RaMn2As2 in I4/mmm
functional: r2SCAN+rVV10
electron density-of-states effective mass: 0.83 m_e
CB effective density of states at 300 K: 1.9e+19 cm^-3
ΔE to next CB (same spin): 0.12 eV
effective hole mass: 0.94 m_e
valence-band density-of-states effective mass: 1.6 m_e
effective density of states for holes at T = 300 K: 5.1e+19 cm^-3